Calculated properties

We ran r2SCAN+U on CaCo2O4 (calcium cobalt oxide) (space group Cmcm, No. 63) and found that its energy above the hull (EAH) is 106 meV atom⁻¹ and its ρ_calc is 5.06 g/cm^3.